{"formula": "Hf2InN", "sg": "R3m", "xc": "r²SCAN", "bulk modulus K [GPa]": 154}
{"formula": "tetragonal K2ReCl5F", "sg": "#107", "xc": "HSE", "calculated minimum direct energy gap [eV]": 2.93}
{"formula": "monoclinic Ca2MnO3(PO4)", "sg": "#8", "xc": "r2SCAN+U shifted to the HSE06 gap", "refractive index for 589 nm light polarised at an angle of 23° to the a-axis": 1.83, "RI at 589 nm (along b)": 1.90, "refractive index at 589 nm at 34° to the c axis": 1.91}
{"formula": "molybdenite (MoS2)", "sg": "#194", "case": "phosphorus at an interstitial site", "xc": "r2SCAN+rVV10 with HSE06 band edges", "unpaired electron count at charge +2": 1, "unpaired electron count at charge +1": 0.00, "unpaired electron count at charge -1": 0.00}
{"formula": "orthorhombic Ce2AcUS8", "sg": "#47", "xc": "r²SCAN", "electron effective mass me* along the b direction [m₀]": 8.7, "electron effective mass along the a axis [m₀]": 13, "electron effective mass along [001] [m₀]": 35}
{"formula": "Ir2P", "sg": "Fm-3m", "case": "Ir 4f7/2 core level", "xc": "HSE", "core-electron binding energy (CEBE) measured from the Fermi level [eV]": 59.77}
{"formula": "monoclinic Hg2SnF8", "sg": "#12", "xc": "r²SCAN", "me* at 8° from a [m₀]": 0.38, "electron effective mass at 8° from c* [m₀]": 0.42, "electron effective mass me* along the b direction [m₀]": 0.50}
{"formula": "orthorhombic Ta3Ir5", "sg": "#65", "case": "neutral vacancy on the iridium sublattice (site 3 of 3), 32-atom supercell, Ir-rich conditions", "xc": "HSE", "remark": "doubtful: it includes the strain energy of another functional's geometry", "E_form [eV]": 3.0}
{"formula": "La2Ir3PdAl4", "sg": "P-4m2", "xc": "r²SCAN", "elastic modulus c11 [GPa]": 166, "elastic modulus c12 [GPa]": 103, "elastic modulus c13 [GPa]": 115, "elastic modulus c33 [GPa]": 173, "elastic modulus c44 [GPa]": 40.3, "elastic modulus c66 [GPa]": 27.2}
{"formula": "tetragonal Ca6VS4O4", "sg": "#139", "xc": "r²SCAN", "mean density of states in a window of roughly ±0.4 eV centred on EF [states/eV per atom]": 0.185, "electron spin polarization in an energy window around EF [%]": 100, "largest local magnetic moment (spin contribution) [μ_B]": 1.043}
{"formula": "TiTa3Nb", "sg": "C2/m", "xc": "r²SCAN", "local magnetic moment on Ti [μ_B]": 0.28, "local magnetic moment on Nb [μ_B]": -0.05}
{"formula": "hexagonal Zr6ZnP2", "sg": "#189", "xc": "WC", "calculated bandgap [eV]": 0.0}
{"formula": "NbOF3", "sg": "P42/mnm", "xc": "r2SCAN+rVV10", "magnitude of e²qQ/h at the O site [MHz]": 0.847, "highest O NQR frequency [MHz]": 0.243}
{"formula": "monoclinic GaSnBr5", "sg": "#9", "xc": "r2SCAN+rVV10", "Vzz(Ga) [×10²¹ V/m²]": -2.66, "(Vxx − Vyy)/Vzz at the Ga site": 0.99, "magnitude of e²qQ/h at the Ga site [MHz]": 11.0, "highest Ga NQR frequency [MHz]": 6.32, "Vzz(Sn) [×10²¹ V/m²]": -27.5, "(Vxx − Vyy)/Vzz at the Sn site": 0.11}
{"formula": "tetragonal Pd2CuSn", "sg": "#123", "xc": "r²SCAN", "L*": 81, "redness (a*)": 0.00, "CIELAB b* (+ yellow, − blue)": 5, "C* value in CIELAB color space": 5}
{"formula": "orthorhombic WReCo2B2", "sg": "#31", "xc": "r²SCAN", "bulk modulus K [GPa]": 365}
{"formula": "orthorhombic CaTi2O5", "sg": "#55", "case": "(010) face, top layer a half layer of Ti2O2, then O, from the bulk band edges", "xc": "HSE", "valence band maximum below the vacuum level [eV]": 8.7}
{"formula": "HfZrO4", "sg": "#65", "xc": "HSE", "bulk modulus K [GPa]": 226}
{"formula": "Ba2InO3Br", "sg": "P4/nmm", "xc": "r²SCAN", "hole effective mass in the ab plane [m₀]": 0.63}
{"formula": "BaEuZr2O6", "sg": "P4/mmm", "xc": "r²SCAN", "effective mass of conduction electrons within the a–b plane [m₀]": 0.48, "electron effective mass along [001] [m₀]": 0.61}
{"formula": "tetragonal Sb2O2BrCl", "sg": "#99", "xc": "r2SCAN+rVV10", "electron band mass [m₀]": 0.37}
{"formula": "CaLu2S4", "sg": "Pnma", "xc": "r²SCAN", "εs": 15}
{"formula": "melt-quenched amorphous Ge0.2Sb0.22Se0.43S0.15", "xc": "r2SCAN+rVV10", "remark": "a learned potential made the glass; this method failed its lab check; its conductivities tend to be low", "Allen–Feldman thermal conductivity κAF at T = 600 K [W m-1 K-1]": 0.164}
{"formula": "tetragonal Mn2Co3IrGa2", "sg": "#115", "xc": "r²SCAN", "ρ [g/cm³]": 10.5}
{"formula": "SrY2O4", "sg": "Pnma", "case": "neutral Sr vacancy, Sr-rich", "xc": "r²SCAN", "unrelaxed defect formation energy [eV]": 10.24}
{"formula": "wurtzite ZnO", "sg": "P63mc", "case": "S on O's site next to Si on Zn's site", "xc": "HSE", "E_bind ((S_O–Si_Zn)²⁺ from S_O⁰ + Si_Zn²⁺, positive = bound) [eV]": -0.64}
{"formula": "Ba2BiMnSe5", "sg": "Cmc21", "xc": "r2SCAN+rVV10", "abs(m_spin) on Mn (SOC) [μ_B]": 3.84, "net spin moment with SOC [μB per formula unit]": 4.01}
{"formula": "GaAs", "case": "complex formed by hydrogen at an interstitial site and silicon on the gallium site", "xc": "r²SCAN", "(2+/0) defect level above the top of the valence band [eV]": 0.03}
{"formula": "hexagonal ZrCo6Si6", "sg": "#191", "xc": "r²SCAN", "bulk modulus K [GPa]": 219}
{"formula": "zinc-blende AlSb(100)/cubic GaSb(100), lattice match 2", "experiment": "the interface of GaSb with AlSb: valence band offset = 0.4 eV (in size)", "xc": "r2SCAN+rVV10 with HSE06 band edges", "barrier height for holes going from the film to the substrate [eV]": -0.50}
{"formula": "Tl2Ni3S4", "sg": "Fmmm", "xc": "r²SCAN", "distance to the convex hull [meV per atom]": 0.0, "cohesive energy per atom [eV/atom]": 3.81, "ρ [g/cm³]": 6.33, "formation energy E_f calculated with spin–orbit coupling (SOC) [eV/atom]": -0.451}
{"formula": "MgZnO2", "sg": "P3m1", "case": "2 + 2 superlattice", "xc": "rigid-ion Morse (force field)", "bulk modulus K [GPa]": 134}